First-principles data

NaMn₂F₆ (sodium manganese fluoride) (Pmn2₁, no. 31); r2SCAN; unit cell volume (18 atoms): 234.0 Å³
TiNi2Al (P4/mmm); BEEF-vdW; unit cell volume: 52.35 Å³; number of formula units Z: 1
K2Pt(CN)4Cl2 (P21/c); r2SCAN; unit cell volume (26 atoms): 524.4 Å³
Cu2Au4ZnIn (R-3m); r2SCAN; unit cell volume (hexagonal axes, Z = 3): 384.2 Å³
Ba2Ca2Bi2O (I4/mmm); r²SCAN+rVV10; unit cell volume (Z = 2): 433.9 Å³
Na₂YLiI₅Br (P1, no. 1); r2SCAN; unit cell volume (Z = 1): 371.1 Å³
WFe₃ intermetallic (Pm3̄m, no. 221); MACE-MPA-0 (machine-learned potential); unit cell volume (Z = 1): 46.48 Å³; volume per atom: 11.62 Å³
fergusonite-type neodymium tantalate; r2SCAN; unit cell volume (Z = 4): 318.5 Å³
Hf2CN (R-3m); PBEsol; unit cell volume (hexagonal axes, Z = 6): 283.1 Å³
Ta4Nb (R-3m); r2SCAN; unit cell volume (hexagonal axes): 270.6 Å³; number of formula units Z: 3; volume per atom: 18.04 Å³
CdPb₂Cl₆ (cadmium lead chloride) (P3̄1m, no. 162); PET-OMat-S (machine-learned potential); unit cell volume: 270.8 Å³; number of formula units Z: 1; volume per atom: 30.09 Å³
α-beryllium chloride; r²SCAN+rVV10; unit cell volume (Z = 4): 257.5 Å³
La2RhPt (P21/m); r2SCAN; unit cell volume (Z = 2): 196.0 Å³
Li2NbBiO6 (R-3); PBE; unit cell volume (hexagonal axes, 30 atoms): 352.4 Å³
C8H10CoN4O6S2 (P-1); r²SCAN+rVV10; unit cell volume: 300.4 Å³; number of atoms in the cell: 31; volume per atom: 9.690 Å³
BaGaGe (barium gallium germanide) (P6₃/mmc, no. 194); r2SCAN; unit cell volume (Z = 4): 334.7 Å³